Computed values

GGA-PBEsol predicts that monoclinic Fe2 Ge2 Mn2 N1 (C2/m, No. 12) has a ⟨d⟩ from the Mn site to its 2 NNs of 1.869 Å.